Computed values

crystal & symmetry & method & unit cell volume [Å³] & number of formula units Z \\
\hline
MgSnO₂ & P4mm & MACE-MPA-0+D3(BJ) (machine-learned potential) & 68.53 & 1 \\